First-principles data

With r²SCAN, we obtain for Ba₂GaO₃ [No. 162] a cell volume of 222.1 Å³, a number of atoms in the cell of 12 and a volume per atom of 18.51 Å³.

Calculations on HfOZr [No. 162] with r²SCAN yield a cell volume (18 atoms) of 280.3 Å³.

With r²SCAN, we obtain for B₆Ni₂₁U₂ [No. 225] a cell volume of 1174 Å³ and a number of formula units Z of 4.

Calculations on pyrite-type silicon diphosphide with r2SCAN-L yield a cell volume (12 atoms) of 187.9 Å³.